Calculated properties

With r2SCAN+rVV10, we obtain for Ge1 S1 Sn1 Te1 [Pm] (-3% uniaxial strain parallel to [010]) an average electron effective mass of 0.30 m_e.

With r2SCAN+D3(BJ), we obtain for LaSnTe3 [P-31m] an average electron effective mass of 0.58 m_e.

Calculations on LaY5N6 [C2/m] with TASK (remark: doubtful) yield an average electron effective mass of 0.27 m_e.

Calculations on C4 O2 Se4 [P2₁/c] (under biaxial strain of -0.75% in the (010) plane) with HSE06+D3 yield an average electron effective mass of 2.45 m_e.

With r²SCAN, we obtain for K2 Li1 O4 V1 [Cmc2₁] an average electron effective mass of 11.00 m_e.

Calculations on rubidium polyphosphate (RbPO₃) [Cmcm] with r²SCAN yield an average electron effective mass of 0.54 m_e.

Calculations on Pt1 S8 Sn3 [P3̄m1] with rev-vdW-DF2 yield an average electron effective mass of 0.52 m_e.

Calculations on Mg4SSe2Te [Aem2] with r²SCAN yield an average electron effective mass of 0.26 m_e.